Calculated properties

La2NCl3 (Ibam, No. 72) was studied in HSE, where its calculated Eg^dir equals 4.47 eV and its bandgap calculated with spin–orbit coupling (SOC) equals 4.46 eV.